Computed values

Crystal; Symmetry; Case; Theory; Remark; Result
tetragonal calcium tungsten oxide; -; La-for-Ca substitution; r2SCAN with HSE06 band edges; further charges may be stable; "zero-phonon line energy E_ZPL for capture of a hole by the defect with charge 0 4.46 eV; lattice reorganization energy λ (h⁺ capture, initial q = 0) 0.95 eV; mean phonon energy ħω for hole capture at q = 0 85 meV; Huang–Rhys factor (lower bound) for hole capture in the 0 charge state 11.2; classical activation barrier to radiationless hole capture at a centre of charge 0 3.26 eV; PL band maximum ħω_max for radiative capture of a VBM hole in charge state 0 3.51 eV"
ZnTe; F-43m; Ni on Zn's site; r2SCAN+rVV10 with HSE06 band edges; -; "0–0 transition energy for electron capture starting from charge state 0 1.20 eV; E_rel (e⁻ capture at q = 0) 0.18 eV; mean phonon energy Eph for capture of an electron by the 0 charge state 17 meV; lower limit on the Huang–Rhys factor for electron capture by a center of charge 0 10.3; classical nonradiative multiphonon (NMP) barrier for electron capture in charge state 0 1.49 eV; free-to-bound emission peak (radiative electron capture, initial q = 0) 1.03 eV"
CuAlGeS4; I-4, No. 82; Cr-for-Cu substitution; r2SCAN with HSE06 band edges; further charges may be stable; "0–0 transition energy for electron capture starting from charge state +1 1.58 eV; E_rel (e⁻ capture at q = +1) 0.25 eV; mean phonon energy Eph for capture of an electron by the +1 charge state 33 meV; lower limit on the Huang–Rhys factor for electron capture by a center of charge +1 7.5; classical nonradiative multiphonon (NMP) barrier for electron capture in charge state +1 1.76 eV; free-to-bound emission peak (radiative electron capture, initial q = +1) 1.33 eV"
BiGa2S4; P4/nnc; Ga vacancy, site 4d at 0.25 0.75 0; r2SCAN with HSE06 band edges; further charges may be stable; "zero-phonon line energy E_ZPL for capture of a hole by the defect with charge -2 1.87 eV; lattice reorganization energy λ (h⁺ capture, initial q = -2) 1.20 eV; mean phonon energy ħω for hole capture at q = -2 9 meV; Huang–Rhys factor (lower bound) for hole capture in the -2 charge state 140.6; classical activation barrier to radiationless hole capture at a centre of charge -2 0.09 eV; PL band maximum ħω_max for radiative capture of a VBM hole in charge state -2 0.67 eV"